DFT-r2SCAN gives orthorhombic Sm2O5C in Cmcm a nearest-neighbour bond length d(C–O) of 1.27 Å and a nearest-neighbour bond length d(Sm–O) of 2.34 Å. r²SCAN with HSE06 band edges gives a substitutional silicon impurity at the boron site (SiB) in orthorhombic Lu3B5O12 in Pmna (4h position, fractional coordinates 0, 0.46, 0.15, optimal growth conditions for forming this defect) (remark: further charges may be stable) a defect formation enthalpy with the Fermi energy at midgap of 0.19 eV. r²SCAN+rVV10 gives hexagonal ordered W0.25Mo0.75Se2 in P-6m2 a directionally averaged linear thermal expansion coefficient αL at 100 K of 5.5 ppm/°C, a directionally averaged linear thermal expansion coefficient αL at 200 K of 7.4 ppm/°C, a directionally averaged linear thermal expansion coefficient αL at 300 K of 7.9 ppm/°C, a directionally averaged linear thermal expansion coefficient αL at 400 K of 8.1 ppm/°C, a directionally averaged linear thermal expansion coefficient αL at 500 K of 8.2 ppm/°C and a directionally averaged linear thermal expansion coefficient αL at 700 K of 8.3 ppm/°C. r²SCAN shifted to the HSE06 gap predicts that orthorhombic AmB2H8 in Fdd2 has a refractive index along the a axis at 589 nm of 2.20, a refractive index at 589 nm for light polarized along b of 2.20 and a refractive index nc at 589 nm of 2.35. DFT-r2SCAN predicts that tetragonal Ir3NiSi2 in P-4m2 has an imaginary part of the interband dielectric function at 0.5 eV of 89, an imaginary part of the interband dielectric function at 0.75 eV of 55, an imaginary part of the interband dielectric function at 1 eV of 28, an imaginary part of the interband dielectric function at 1.25 eV of 17, an imaginary part of the interband dielectric function at 1.5 eV of 14 and an imaginary part of the interband dielectric function at 2 eV of 12. r²SCAN+rVV10 predicts that tetragonal PrTeCl in P4/nmm has a B0 of 66 GPa. r²SCAN+rVV10 with HSE06 band edges predicts that a film of Ta (110) on orthorhombic perovskite-structured YAlO3 (001) has an n-type SBH of 2.67 eV. r²SCAN+rVV10 shifted to the HSE06 gap gives Ga2S3 in Cmc21 a refractive index along the a axis at 589 nm of 2.73, a refractive index at 589 nm for light polarized along b of 2.64 and a refractive index nc at 589 nm of 2.81.